DFT results

[r²SCAN+rVV10] CaSnP(001) surface (space group P4/nmm, No. 129), top layer Ca, then P: surface energy = 0.55 J/m2
[PET-OMAD-S (machine-learned potential)] YCuPb(10-10) surface (space group P6_3mc, No. 186), slab thickness = 3.9 Å: surface energy = 1.23 J/m2
[DFT-PBEsol] LaNi2Si2(100) surface (space group P4/nmm, No. 129), slab thickness = 8.1 Å: surface energy = 1.53 J/m2
[DFT-r2SCAN] MoZnAs2(10-11) surface (space group R3m, No. 160): surface energy = 0.68 J/m2